Compound; Space group; Functional; Result
Sc₃Cu₂Ga₄ intermetallic; No. 12; r2SCAN meta-GGA; "unit cell volume 303.3 Å³; number of formula units Z 2"
barium gold telluride (BaAu₂Te₂); No. 164; r2SCAN+D3(BJ); "unit cell volume 153.0 Å³; number of atoms in the cell 5"
mercury bismuth antimonide (Hg₃Bi₄Sb₂); No. 15; r2SCAN meta-GGA; "unit cell volume 1189 Å³; number of formula units Z 4"
thallium iodide (TlI₇); No. 127; r2SCAN+rVV10; "unit cell volume 647.7 Å³; number of formula units Z 2"
SrAg2Se2; I4/mmm; HSE06 hybrid DFT; "unit cell volume 237.3 Å³; number of formula units Z 2"
Li₃TeS₃F; No. 160; HSE06 hybrid DFT; unit cell volume (hexagonal axes, 24 atoms) 496.6 Å³
K₂Sb₂SSe₃; No. 1; LAK; "unit cell volume 264.8 Å³; number of formula units Z 1"
CaHfPt₂Al intermetallic; No. 119; mBEEF; "unit cell volume 202.5 Å³; number of formula units Z 2"